According to r2SCAN with HSE06 band edges, a magnesium vacancy (Vac_Mg) in CuMgO4V in Cmcm (remark: further charges may be stable) has a N_unpaired (q = -1) of 1 and a N_unpaired (q = -2) of 0.00.